Simulation summary

Compound, Space group, Theory, Result, observed
orthorhombic CsPtS₂, "Cmcm, #63", r2SCAN+rVV10, energy above the hull (EAH) 151 meV atom⁻¹; cohesive energy per atom 4.02 eV/atom; ρ_calc 4.57 g/cm^3; SOC-corrected formation energy -0.758 eV/atom, -
MgH4S2Cl2, C2/m, r2SCAN+rVV10, energy above the hull (EAH) 57 meV atom⁻¹; cohesive energy per atom 3.02 eV/atom; ρ_calc 1.84 g/cm^3, -
monoclinic EuMo₄O₁₆Rb₅, "P2/m, #10", DFT (r2SCAN), energy above the hull (EAH) 0.0 meV atom⁻¹; cohesive energy per atom 5.22 eV/atom; ρ_calc 4.33 g/cm^3, -
monoclinic Cu₃InSe₄Ti, "P2₁/m, #11", DFT (r2SCAN), energy above the hull (EAH) 105 meV atom⁻¹; cohesive energy per atom 3.78 eV/atom; ρ_calc 5.37 g/cm^3, -
monoclinic CuO₅Pd₂, "C2/c, #15", DFT (r2SCAN), energy above the hull (EAH) 81 meV atom⁻¹; cohesive energy per atom 3.75 eV/atom; ρ_calc 6.93 g/cm^3, -
monoclinic C₃H₆ClN₃, "P2₁/c, #14", r2SCAN+rVV10, energy above the hull (EAH) 250 meV atom⁻¹; cohesive energy per atom 4.23 eV/atom; ρ_calc 1.50 g/cm^3, -
monoclinic Ca₂CmTaO₆, "Pc, #7", DFT (r2SCAN), energy above the hull (EAH) 0.0 meV atom⁻¹; cohesive energy per atom 6.68 eV/atom; ρ_calc 7.52 g/cm^3; total magnetic moment 7 μB per formula unit; SOC-corrected formation energy -3.378 eV/atom, -
monoclinic Ag₂BaS₂Se₂Sn, "C2, #5", r2SCAN+rVV10, energy above the hull (EAH) 6 meV atom⁻¹; cohesive energy per atom 3.84 eV/atom; ρ_calc 5.48 g/cm^3; SOC-corrected formation energy -0.890 eV/atom, -
triclinic Cs₂Mo₄O₁₃, "P1̄, #2", DFT (r2SCAN), energy above the hull (EAH) 3 meV atom⁻¹; cohesive energy per atom 5.39 eV/atom; ρ_calc 4.37 g/cm^3, -
orthorhombic C₃H₁₀N₂O₂, "Pna2₁, #33", r2SCAN+rVV10, energy above the hull (EAH) 73 meV atom⁻¹; cohesive energy per atom 4.12 eV/atom; ρ_calc 1.23 g/cm^3, -
K6Cd2O5, Cm, DFT (r2SCAN), energy above the hull (EAH) 59 meV atom⁻¹; cohesive energy per atom 2.87 eV/atom; ρ_calc 3.18 g/cm^3, -
hexagonal BCl₃, "P6₃/m, #176", r2SCAN+rVV10, energy above the hull (EAH) 0.0 meV atom⁻¹; cohesive energy per atom 3.73 eV/atom; ρ_calc 1.96 g/cm^3, "BCl3 (hexagonal, P63): density = 1.8 g/cm³ (calculated from unit cell)"
monoclinic Cs₃GaS₃, "C2/m, #12", r2SCAN+rVV10, energy above the hull (EAH) 0.0 meV atom⁻¹; cohesive energy per atom 3.44 eV/atom; ρ_calc 3.92 g/cm^3, -
orthorhombic Ba₂NiPaS₅, "Cmc2₁, #36", r2SCAN+rVV10, energy above the hull (EAH) 48 meV atom⁻¹; cohesive energy per atom 5.39 eV/atom; ρ_calc 5.26 g/cm^3; SOC-corrected formation energy -1.884 eV/atom, -
tetragonal Bi₂CmO₄Br, "P4/mmm, #123", DFT (r2SCAN), energy above the hull (EAH) 0.0 meV atom⁻¹; cohesive energy per atom 4.69 eV/atom; ρ_calc 9.30 g/cm^3; total magnetic moment 0.00 μB per formula unit; SOC-corrected formation energy -1.940 eV/atom, -
tetragonal InMoO₆Sn, "P4₂nm, #102", r2SCAN+U, energy above the hull (EAH) 18 meV atom⁻¹; ρ_calc 6.52 g/cm^3; SOC-corrected formation energy -1.949 eV/atom, -